DFT results

Crystal, Symmetry, Case, Method, Remark, Result
monoclinic KMo2S4 (potassium molybdenum sulfide), No. 3, -, r2SCAN shifted to the HSE06 gap, -, calculated absorption edge offset above Eg 0.45 eV; photon energy hν at the 10 per micron onset of direct absorption 1.18 eV; direct-transition absorption coefficient α(589 nm) 7.0 per μm; ideal solar cell efficiency for a 0.5 μm thick absorber with direct absorption only 16.1 %
hexagonal dysprosium(III) oxide, -, "dysprosium vacancy defect (VDy), at the chemical potential limit most favorable to the defect", r2SCAN with HSE06 band edges, further charges may be stable, ΔHf (EF = E_VBM + Eg/2) 0.38 eV
monoclinic YMgRhSi2 (yttrium magnesium rhodium silicide), No. 12, -, r²SCAN, -, EFG Vzz (Y) 3.43 ×10²¹ V/m²; electric field gradient asymmetry η at the yttrium nucleus 0.75; EFG Vzz (Mg) -1.09 ×10²¹ V/m²; electric field gradient asymmetry η at the magnesium nucleus 0.18; magnitude of CQ(Mg) 5.22 MHz; highest NQR transition frequency for Mg 1.56 MHz
Ba7SbS5, Cmcm, -, r2SCAN+rVV10, -, total spin moment M_spin with spin–orbit coupling (SOC) 0.94 μB per formula unit
cubic BaSnO3, Pm-3m, "(110) surface, ending in half a plane of O over BaSnO", r²SCAN, -, calculated Eg(surface) 1.14 eV
orthorhombic molybdenum diphosphide (MoP2), No. 36, -, PET-MAD-S 1.6 (machine-learned potential), -, lowest zone-centre optic mode frequency (negative when imaginary) 198.6 cm^-1
monoclinic HgCd2S3 (mercury cadmium sulfide), No. 9, "lithium substitutional on cadmium (LiCd), 4a site at x = 0.5, y = 0.08, z = 0.5, growth conditions giving the lowest defect formation energy", r2SCAN+rVV10 with HSE06 band edges, further charges may be stable, ΔEf(q = +1) with the Fermi energy at the VBM 0.92 eV; ΔEf(q = -1) with the Fermi energy at the VBM 1.21 eV
CaLa2VO6, P21/c, -, r2SCAN+U, -, average Bader charge of Ca 1.53 e; average Bader charge of La 2.13 e; average Bader charge of V 2.22 e; average Bader charge of O -1.34 e
hexagonal Bi1 C2 Cu1 Sc4, No. 187, -, r²SCAN, -, EFG Vzz (Cu) 1.79 ×10²¹ V/m²; electric field gradient asymmetry η at the copper nucleus 0.00; magnitude of CQ(Cu) 9.50 MHz; highest NQR transition frequency for Cu 4.75 MHz; EFG Vzz (C) 0.66 ×10²¹ V/m²; electric field gradient asymmetry η at the carbon nucleus 0.00
triclinic BaSn2Te3 (barium tin telluride), No. 2, "(010) face, 20.9 Å thick", SG4, -, valence band maximum below the vacuum level 5.03 eV
rhombohedral Sr2Ca2Zn3 intermetallic, No. 166, "(0001) face, 8.8 Å thick", HSE12, -, vacuum work function 2.43 eV
triclinic La3Np2O10 (lanthanum neptunium oxide), No. 2, -, r2SCAN+U, -, calculated direct band gap 1.40 eV; calculated band gap with SOC 1.15 eV